RbSbTe2 (I-4m2) by r2SCAN+rVV10 → total magnetic moment per formula unit 0.00 μB
wurtzite AlSb by HSE06+D3 → total magnetic moment 0.00 μB/formula unit
Cu2Sb-type MnAlGe (P4/nmm) by HSE06 → magnetic moment per formula unit 3.57 μB
ReCdBa2O6 (Fm-3m) by LDA → magnetic moment per formula unit 0.45 μB
La3SbAs2 (P4/nmm) by r2SCAN+rVV10 → net moment 0.00 μB/formula unit
NiPt5Cu4 (P4/mmm) by HSE06 → magnetic moment per formula unit 1.78 μB
Mn4Ga3Ge (P4/mmm) by r2SCAN → total magnetic moment per formula unit 0.00 μB
Mg3SbBr3 (Pm-3m) by r2SCAN+rVV10 → net moment per formula unit 0.00 μB
MnCrNb2P2 (Pmn2_1) by PBEsol (remark: another spin order may be lower) → net magnetic moment 2.81 μB per formula unit
TcMo4Si3 (I4/mcm) by r2SCAN → total spin moment 0.00 μB/formula unit
RuCaO3 (I4/mcm) by PBE → magnetic moment 1.84 μB/formula unit
Th2LaC6 (C2/c) by r2SCAN → total magnetization per formula unit 0.00 μ_B
Re2O7 (Cmc2_1) by r2SCAN → total spin moment per formula unit 0.00 μB
Zr2Gd2O7 pyrochlore by r2SCAN → net magnetic moment 0.00 μB per formula unit
Cu2La (P6/mmm) by PBE → net magnetic moment 0.00 μB/formula unit
AlFeCrHf (F-43m) by mBEEF (remark: doubtful) → total spin moment 3.0 μB per formula unit
CuTh2 (I4/mcm) by r2SCAN+rVV10 → net magnetic moment 0.00 μB/formula unit
V2UO6 (C2/m) by mTASK (remark: another spin order may be lower) → total magnetization per formula unit 4.00 μ_B
Mo3CaS4 (P-1) by r2SCAN → magnetic moment per formula unit 0.00 μB
BeZn2S3 (P-4m2) by HSE06 → total magnetic moment 0.00 μB/formula unit
CuV2F12 (P-1) by HSE06+D3(BJ) → magnetic moment per formula unit 1.00 μB
NiMg3Si3 (C2/m) by r2SCAN → total magnetic moment 0.00 μB/formula unit
tetrataenite (NiFe) by r2SCAN → net magnetic moment 3.53 μB per formula unit
Pt3MnO8 (R-3m) by r2SCAN+rVV10 → magnetic moment 0.00 μB per formula unit